{"compound": "Al₂Ag₂La", "space_group": "P4/nmm", "method": "r²SCAN", "lanthanum 5d occupation number per atom": 2.2, "La 5d-band center vs. EF (occupied states) [eV]": -1.91, "lanthanum 4f occupation number per atom": 0.1, "La 4f-band center vs. EF (occupied states) [eV]": -1.56, "silver 4d occupation number per atom": 9.7, "Ag 4d-band center vs. EF (occupied states) [eV]": -5.44}
{"compound": "K₃HBr₂", "space_group": "P3̄m1", "method": "r²SCAN+rVV10", "potassium 3p occupation number per atom": 6.0, "occupied K 3p band center relative to the valence band maximum [eV]": -12.82, "hydrogen 1s occupation number per atom": 1.6, "occupied H 1s band center relative to the valence band maximum [eV]": -0.15, "bromine 4p occupation number per atom": 5.8, "occupied Br 4p band center relative to the valence band maximum [eV]": -1.89}
{"compound": "TaBa₂O₃N", "space_group": "Immm", "method": "r²SCAN", "nitrogen 2p occupation number per atom": 4.4, "occupied N 2p band center relative to the valence band maximum [eV]": -1.65}
{"compound": "L12 Pb₃Na", "method": "r²SCAN", "lead 6s occupation number per atom": 1.8, "Pb 6s-band center vs. EF (occupied states) [eV]": -8.26, "lead 6p occupation number per atom": 2.4, "Pb 6p-band center vs. EF (occupied states) [eV]": -2.27}
{"compound": "IrCoCuO₆", "space_group": "P1̄", "method": "r²SCAN+U", "copper 3d occupation number per atom": 9.1, "Cu 3d-band center vs. EF (occupied states) [eV]": -3.79, "cobalt 3d occupation number per atom": 7.1, "Co 3d-band center vs. EF (occupied states) [eV]": -2.73, "iridium 5d occupation number per atom": 6.0, "Ir 5d-band center vs. EF (occupied states) [eV]": -5.27}
{"compound": "PtRhCa₆", "space_group": "Amm2", "method": "r²SCAN+rVV10", "rhodium 4d occupation number per atom": 9.1, "Rh 4d-band center vs. EF (occupied states) [eV]": -1.80, "platinum 5d occupation number per atom": 9.5, "Pt 5d-band center vs. EF (occupied states) [eV]": -3.10}
{"compound": "Nb3Al3C", "space_group": "Fd-3m", "method": "r²SCAN", "niobium 4d occupation number per atom": 4.2, "Nb 4d-band center vs. EF (occupied states) [eV]": -2.65, "aluminum 3p occupation number per atom": 2.2, "Al 3p-band center vs. EF (occupied states) [eV]": -3.97, "carbon 2p occupation number per atom": 3.2, "C 2p-band center vs. EF (occupied states) [eV]": -4.01}
{"compound": "Bi₂Sc₄O", "space_group": "I4/mmm", "method": "r²SCAN", "oxygen 2p occupation number per atom": 4.9, "O 2p-band center vs. EF (occupied states) [eV]": -6.45}
{"compound": "VCu₃Cs₂F₁₂", "space_group": "Cm", "method": "r²SCAN+U", "cesium 5p occupation number per atom": 6.0, "occupied Cs 5p band center relative to the valence band maximum [eV]": -6.67, "copper 3d occupation number per atom": 9.1, "occupied Cu 3d band center relative to the valence band maximum [eV]": -3.51, "vanadium 3d occupation number per atom": 2.7, "occupied V 3d band center relative to the valence band maximum [eV]": -4.10}
{"compound": "Cs2Se2Cl", "space_group": "C2/m", "method": "r²SCAN+rVV10", "cesium 5p occupation number per atom": 6.0, "Cs 5p-band center vs. EF (occupied states) [eV]": -8.53, "selenium 4p occupation number per atom": 4.4, "chlorine 3p occupation number per atom": 5.8, "Cl 3p-band center vs. EF (occupied states) [eV]": -2.60}
{"compound": "KCaAl2F9", "space_group": "C2221", "method": "r²SCAN", "potassium 3p occupation number per atom": 6.0, "occupied K 3p band center relative to the valence band maximum [eV]": -8.99, "aluminum 3p occupation number per atom": 0.5, "occupied Al 3p band center relative to the valence band maximum [eV]": -3.18, "fluorine 2p occupation number per atom": 5.7, "occupied F 2p band center relative to the valence band maximum [eV]": -1.58}
{"compound": "AlPd₃Sr₂Ge₄", "space_group": "P4̄m2", "method": "r²SCAN", "palladium 4d occupation number per atom": 9.3, "Pd 4d-band center vs. EF (occupied states) [eV]": -3.46, "aluminum 3p occupation number per atom": 2.1, "Al 3p-band center vs. EF (occupied states) [eV]": -4.07, "germanium 4s occupation number per atom": 1.5, "Ge 4s-band center vs. EF (occupied states) [eV]": -8.60}
{"compound": "Ti₂O₃", "space_group": "C2/m", "method": "r²SCAN+U", "titanium 3d occupation number per atom": 2.1, "occupied Ti 3d band center relative to the valence band maximum [eV]": -3.77, "oxygen 2p occupation number per atom": 5.0, "occupied O 2p band center relative to the valence band maximum [eV]": -5.38}
{"compound": "C₂H₂CdIN₃S", "space_group": "Pbcn", "method": "r²SCAN+rVV10", "hydrogen 1s occupation number per atom": 0.6, "occupied H 1s band center relative to the valence band maximum [eV]": -8.48, "sulfur 3p occupation number per atom": 4.5, "occupied S 3p band center relative to the valence band maximum [eV]": -1.96, "iodine 5p occupation number per atom": 5.6, "occupied I 5p band center relative to the valence band maximum [eV]": -1.09}
{"compound": "MgAg3ZnAl", "space_group": "Cmcm", "method": "r²SCAN", "silver 4d occupation number per atom": 9.8, "Ag 4d-band center vs. EF (occupied states) [eV]": -5.52, "zinc 3d occupation number per atom": 10, "Zn 3d-band center vs. EF (occupied states) [eV]": -7.86, "aluminum 3p occupation number per atom": 3.1, "Al 3p-band center vs. EF (occupied states) [eV]": -3.49}
{"compound": "Mg3ZrPd4", "space_group": "P4/mmm", "method": "r²SCAN", "zirconium 4d occupation number per atom": 3.0, "Zr 4d-band center vs. EF (occupied states) [eV]": -2.39, "palladium 4d occupation number per atom": 9.5, "Pd 4d-band center vs. EF (occupied states) [eV]": -3.44}
{"compound": "Cu2CdSiTeS3", "space_group": "Cm", "method": "r²SCAN", "copper 3d occupation number per atom": 9.8, "occupied Cu 3d band center relative to the valence band maximum [eV]": -1.85, "cadmium 4d occupation number per atom": 10, "occupied Cd 4d band center relative to the valence band maximum [eV]": -9.10, "silicon 3p occupation number per atom": 2.3, "tellurium 5s occupation number per atom": 1.8}
{"compound": "ScTl₅S₄", "space_group": "C2/m", "method": "r²SCAN+rVV10", "thallium 6s occupation number per atom": 1.7, "occupied Tl 6s band center relative to the valence band maximum [eV]": -4.83, "thallium 6p occupation number per atom": 1.1, "scandium 3d occupation number per atom": 1.6, "sulfur 3p occupation number per atom": 4.7, "occupied S 3p band center relative to the valence band maximum [eV]": -2.43}
{"compound": "V6InSi", "space_group": "Pm-3", "method": "r²SCAN", "vanadium 3d occupation number per atom": 4.0, "V 3d-band center vs. EF (occupied states) [eV]": -1.46, "indium 5s occupation number per atom": 1.2, "In 5s-band center vs. EF (occupied states) [eV]": -6.84, "indium 5p occupation number per atom": 2.8, "In 5p-band center vs. EF (occupied states) [eV]": -2.78}
{"compound": "FeBiCaO₅", "space_group": "P2₁/c", "method": "r²SCAN+U", "oxygen 2p occupation number per atom": 5.1, "occupied O 2p band center relative to the valence band maximum [eV]": -2.29}
{"compound": "Ca₅P₃", "space_group": "P6₃/mcm", "method": "r²SCAN", "phosphorus 3p occupation number per atom": 4.9, "P 3p-band center vs. EF (occupied states) [eV]": -2.83}
{"compound": "Sn₂V₆YGe₄", "space_group": "P6/mmm", "method": "r²SCAN", "yttrium 4d occupation number per atom": 2.4, "Y 4d-band center vs. EF (occupied states) [eV]": -2.37, "vanadium 3d occupation number per atom": 4.0, "V 3d-band center vs. EF (occupied states) [eV]": -1.51, "tin 5s occupation number per atom": 1.3, "Sn 5s-band center vs. EF (occupied states) [eV]": -7.56}
{"compound": "PtPd₂Mg₅", "space_group": "Pbam", "method": "r²SCAN", "palladium 4d occupation number per atom": 9.7, "Pd 4d-band center vs. EF (occupied states) [eV]": -3.09, "platinum 5d occupation number per atom": 9.5, "Pt 5d-band center vs. EF (occupied states) [eV]": -3.41}
{"compound": "PuCsF₄", "space_group": "Pnma", "method": "r²SCAN+U", "fluorine 2p occupation number per atom": 5.6, "occupied F 2p band center relative to the valence band maximum [eV]": -5.22}
{"compound": "InPd₂Se₃", "space_group": "P3̄m1", "method": "r²SCAN", "palladium 4d occupation number per atom": 8.9, "Pd 4d-band center vs. EF (occupied states) [eV]": -3.80, "indium 5s occupation number per atom": 1.5, "In 5s-band center vs. EF (occupied states) [eV]": -4.82, "indium 5p occupation number per atom": 1.4, "selenium 4p occupation number per atom": 4.3}
{"compound": "AlZn₆Mn₂", "space_group": "Fmmm", "method": "r²SCAN", "manganese 3d occupation number per atom": 5.9, "Mn 3d-band center vs. EF (occupied states) [eV]": -2.62, "zinc 3d occupation number per atom": 10, "Zn 3d-band center vs. EF (occupied states) [eV]": -7.80, "aluminum 3p occupation number per atom": 3.3, "Al 3p-band center vs. EF (occupied states) [eV]": -3.98}
{"compound": "C₁₂H₃₂O₂₂Yb₂", "space_group": "P1̄", "method": "r²SCAN+rVV10", "ytterbium 5d occupation number per atom": 1.1, "occupied Yb 5d band center relative to the valence band maximum [eV]": -3.80, "ytterbium 4f occupation number per atom": 13, "occupied Yb 4f band center relative to the valence band maximum [eV]": -1.23, "hydrogen 1s occupation number per atom": 0.5, "occupied H 1s band center relative to the valence band maximum [eV]": -5.54}
{"compound": "C₂H₈AsNO₆", "space_group": "P2₁/c", "method": "r²SCAN+rVV10", "arsenic 4p occupation number per atom": 1.2, "occupied As 4p band center relative to the valence band maximum [eV]": -4.71, "oxygen 2p occupation number per atom": 4.9, "occupied O 2p band center relative to the valence band maximum [eV]": -2.70, "nitrogen 2p occupation number per atom": 3.9, "occupied N 2p band center relative to the valence band maximum [eV]": -6.60}
{"compound": "Ti2NbIr", "space_group": "Fm-3m", "method": "r²SCAN", "titanium 3d occupation number per atom": 2.9, "Ti 3d-band center vs. EF (occupied states) [eV]": -1.69, "niobium 4d occupation number per atom": 4.6, "Nb 4d-band center vs. EF (occupied states) [eV]": -1.53, "iridium 5d occupation number per atom": 7.9, "Ir 5d-band center vs. EF (occupied states) [eV]": -3.35}
{"compound": "CsKNaSb", "space_group": "P-3m1", "method": "r²SCAN+rVV10", "antimony 5p occupation number per atom": 4.7, "occupied Sb 5p band center relative to the valence band maximum [eV]": -0.45}
{"compound": "Sc5Rh6In", "space_group": "Cmmm", "method": "r²SCAN", "scandium 3d occupation number per atom": 1.8, "Sc 3d-band center vs. EF (occupied states) [eV]": -2.73, "rhodium 4d occupation number per atom": 8.4, "Rh 4d-band center vs. EF (occupied states) [eV]": -2.86, "indium 5s occupation number per atom": 1.1, "In 5s-band center vs. EF (occupied states) [eV]": -6.77}
{"compound": "CuPd₂Y₈", "space_group": "C2/m", "method": "r²SCAN", "yttrium 4d occupation number per atom": 2.1, "Y 4d-band center vs. EF (occupied states) [eV]": -1.31, "palladium 4d occupation number per atom": 9.2, "Pd 4d-band center vs. EF (occupied states) [eV]": -3.41, "copper 3d occupation number per atom": 9.7, "Cu 3d-band center vs. EF (occupied states) [eV]": -3.00}